{"formula": "LiMgB3", "sg": "R-3m, No. 166", "case": "spin-orbit: if heavy", "xc": "r2SCAN", "logarithmic mean energy of the phonons that couple in r2SCAN, with any correction for spin-orbit coupling [meV]": 59.7, "London penetration depth without defects in r2SCAN, with any correction for spin-orbit coupling [nm]": 47, "coherence length without defects in r2SCAN, with any correction for spin-orbit coupling [nm]": 47, "spread of the superconducting gap over the Fermi surface in r2SCAN, with any correction for spin-orbit coupling [%]": 183, "product of λ and the phonons' mean square energy in r2SCAN, with any correction for spin-orbit coupling [meV²]": 2739}